DFT results

formula	symmetry	system	functional	remark	result
SrCuSi3	I4mm, tetragonal	substitutional As impurity at the Si site (5-fold site), 1 in 27	HSE06 hybrid DFT	-	density of states within about 0.4 eV of the Fermi level 0.194 states/eV per atom
InGaAs (81.25% In)–AlAsSb (31.25% Sb) heterointerface (substrate: In0.375Al0.625As(001))	-	-	HSE06 + spin-orbit coupling	-	electron barrier from the first layer into the second 0.899 eV; hole barrier from the first layer into the second 0.265 eV; theoretical first layer's gap 0.433 eV; theoretical second layer's gap 1.60 eV
CsNaHfSe3	Cmcm, orthorhombic	-	HSE06 hybrid DFT	-	theoretical band gap 2.5 eV
Pb6LaO7Br	Cmcm, orthorhombic	-	r²SCAN+rVV10	-	formation energy -1.7 eV per atom
BiSiF7	P21, monoclinic	-	r2SCAN meta-GGA	signs depend on the cell's orientation	electrons' part of the Pockels coefficient (r22) 0.22 pm/V; electrons' part of the Pockels coefficient (r12) -0.15 pm/V; electrons' part of the Pockels coefficient (r61) -0.16 pm/V; electrons' part of the Pockels coefficient (r43) -0.04 pm/V; electrons' part of the Pockels coefficient (r32) -0.04 pm/V; electrons' part of the Pockels coefficient (r63) -0.05 pm/V
La2CSe	R-3m, rhombohedral	-	r2SCAN meta-GGA	-	field gradient Vzz (La) 0.51 ×10²¹ V/m²; field gradient's asymmetry (La) 0.00; quadrupole coupling size (La) 2.55 MHz; highest NQR line (La) 0.547 MHz; field gradient Vzz (C) 0.40 ×10²¹ V/m²; field gradient's asymmetry (C) 0.00
La3Pt7Si4	C2/m, monoclinic	-	r2SCAN meta-GGA	-	states at the Fermi level 0.32 per eV per atom
LiDyP4O12	C2/c, monoclinic	at 300 K	r2SCAN meta-GGA	-	lattice thermal conductivity within one 100 nm grain (a) 2.2 W/(m K); lattice thermal conductivity within one 100 nm grain (b) 2.3 W/(m K); lattice thermal conductivity within one 100 nm grain (c) 1.9 W/(m K)